Simulation summary

According to r²SCAN+rVV10, CO2 in Pbcn has a unit cell volume (12 atoms) of 158.2 Å³.

At the MACE-MPA-0 (machine-learned potential) level, VS in P6̄m2 shows a unit cell volume (Z = 1) of 25.97 Å³ and a volume per atom of 12.99 Å³.

At the LAK level, cubic perovskite FeLaO₃ shows a unit cell volume of 61.89 Å³, a number of formula units Z of 1 and a volume per atom of 12.38 Å³.

At the PBE+D3(BJ) level, ZnMgO₂ in P3m1 shows a unit cell volume of 95.86 Å³ and a number of formula units Z of 2.

At the r²SCAN+D3(BJ) level, Ge2O3H2 in R-3 shows a unit cell volume (hexagonal axes) of 1087 Å³ and a number of atoms in the cell of 84.

At the r²SCAN level, Ca2Pd4Sb3 in Cmce shows a unit cell volume of 754.6 Å³ and a number of formula units Z of 4.

According to r²SCAN+rVV10, Li8BiSb2 in Immm has a unit cell volume of 420.4 Å³ and a number of atoms in the cell of 22.

According to rev-vdW-DF2, CuSnO₂ in P4mm has a unit cell volume of 64.35 Å³ and a number of atoms in the cell of 4.

At the optPBE-vdW level, Zn₃Au₂Sr₂Si₃ in C2 shows a unit cell volume of 415.7 Å³ and a number of formula units Z of 2.

At the r²SCAN level, Ga₂Ti₂N in P3̄m1 shows a unit cell volume of 1049 Å³, a number of atoms in the cell of 75 and a volume per atom of 13.99 Å³.

According to DFT-LDA, ordered Hg₀.₃₇₅Zn₀.₆₂₅Se in Pm has a unit cell volume of 384.8 Å³ and a number of atoms in the cell of 16.

At the GGA-PBEsol level, TaNbCN in Pm shows a unit cell volume of 106.4 Å³ and a number of formula units Z of 2.

According to r²SCAN, AgSr₂P in R3̄m has a unit cell volume (hexagonal axes, 12 atoms) of 396.6 Å³.

According to GFN1-xTB (tight binding), SnSi₇ in Pm has a unit cell volume of 367.6 Å³ and a number of formula units Z of 2.

According to rev-vdW-DF2, Sn₃Re₂Te₁₀ in P3̄m1 has a unit cell volume of 434.7 Å³ and a number of formula units Z of 1.

At the GGA-PBEsol level, AlCu₄Rh₂ in C2/m shows a unit cell volume of 173.8 Å³ and a number of formula units Z of 2.